| Compound | Space group | System | Method | Remark | Result |
|---|---|---|---|---|---|
| monoclinic Bi₃AlSb₂O₁₁ | No. 7 | - | HSE | - | computed E$_{g}$ (direct) 4.36 eV; computed E$_{gap}$ with SO coupling 3.88 eV; computed lowest direct bandgap including spin-orbit interaction 3.88 eV |
| TaHS | P$\bar{3}$m1 | - | r²SCAN+rVV10 | - | real dielectric function ε$_{1}$(633 nm) 13; ε$_{2}$ at 633 nm 8.1 |
| LiMg2Tl | Fm-3m | - | r²SCAN with spin–orbit coupling | The undoped crystal's own electrons and holes change the coefficient by 10 μV/K or more up to 10²¹ per cm³ at 300 K, up to 10²¹ at 600 K and up to 10²¹ at 900 K, and the second set's often at heavier doping and lower temperature too. Those values, of which some even have their sign reversed, hang on the overlap, and on giving electrons and holes the same relaxation time. r2SCAN can close a real gap. HSE06 gives these bands no gap | undoped electrical conductivity over relaxation time at 300 K 290 ×10¹⁸ per Ω m s; undoped electrical conductivity over relaxation time at 600 K 290 ×10¹⁸ per Ω m s; undoped electrical conductivity over relaxation time at 900 K 300 ×10¹⁸ per Ω m s |
| AuPdLaSi$_{2}$ | I$\bar{4}$m2 | - | r²SCAN | - | gold 5d occupation number per atom 9.5; centre of gravity of the occupied Au 5d states with respect to the Fermi energy -5.55 eV; silicon 3p occupation number per atom 3.0; centre of gravity of the occupied Si 3p states with respect to the Fermi energy -3.52 eV |
| Cu$_{2}$YLaO$_{2}$Te$_{2}$ | P4mm | pair of La_Y and Y_La antisite defects, charge: 0 | r²SCAN | - | close anti-site pair energy -0.23 eV |
| CuLuSrSeS$_{2}$ | Cmcm | - | r²SCAN | - | magnitude of the Lu quadrupole coupling constant 427 MHz; position of the highest-frequency peak in the lutetium NQR spectrum 83.7 MHz; EFG V$_{zz}$ (Cu) 2.25 ×10²¹ V/m²; (V$_{xx}$ − V$_{yy}$)/V$_{zz}$ at the Cu site 0.62; magnitude of the Cu quadrupole coupling constant 11.9 MHz; position of the highest-frequency peak in the copper NQR spectrum 6.35 MHz |
| IrLaCa$_{2}$ | Pnma | - | r²SCAN | - | lanthanum 5d occupation number per atom 2.5; centre of gravity of the occupied La 5d states with respect to the Fermi energy -1.89 eV; lanthanum 4f occupation number per atom 0.2; centre of gravity of the occupied La 4f states with respect to the Fermi energy -2.07 eV; iridium 5d occupation number per atom 8.4; centre of gravity of the occupied Ir 5d states with respect to the Fermi energy -2.47 eV |
| Cr2Ti3V(PO4)6 | P1 | - | r²SCAN+U shifted to the HSE06 gap | - | RI at 589 nm (vibration direction 35° from b) 1.71; index of refraction at 589 nm along a principal axis tilted 39° from a 1.75; RI at 589 nm (16° from the c axis) 1.81 |